Compound  Symmetry  Theory  Result
EuMgSiO4  I-4, tetragonal  DFT-r2SCAN  volume of the unit cell 191.8 Å³; number of atoms in the cell 14
USi2  I41/amd  r²SCAN+rVV10  volume of the unit cell 222.4 Å³; number of formula units Z 4; volume per atom 18.53 Å³
Hg-Sn compound HgSn  Pm-3m, cubic  DFT-HSE06  volume of the unit cell (2 atoms) 51.64 Å³; volume per atom 25.82 Å³
PrPdAl  P-62m  DFT-r2SCAN  volume of the unit cell 193.5 Å³; number of formula units Z 3